Calculated properties

formula; symmetry; theory; result
CsMn2SbBr2; Pnma, #62; r²SCAN; "largest site-resolved magnetic moment 4.17 μ_B; magnetic polarization J 0.00 T; energy advantage of parallel spin alignment over the best alternative arrangement -285 meV per magnetic atom"
film of Si2CN4(100) on PbS(110); -; r2SCAN+rVV10 with HSE06 band edges; "valence band step from the substrate to the film -1.83 eV; conduction band step from the substrate to the film 3.49 eV"
Ba2CoTeO6; C2/m, #12; r2SCAN+U; "me* (DOS) 0.46 m₀; Nc at 300 K 7.7e+18 cm⁻³; E(next same-spin CB) − E(lowest CB) 0.43 eV; effective mass of a hole (m*h) 9.1 m₀; mh* (DOS) 7.6 m₀; VB effective density of states at 300 K 5.2e+20 cm⁻³"
Cr2Ru3Ir3; Fmmm, #69; WC; "electronic density of states near the Fermi level (within about 0.4 eV) 1.009 states/eV per atom; spin polarization P close to the Fermi level 20.03 %; largest local spin magnetic moment μ_spin 1.240 μ_B"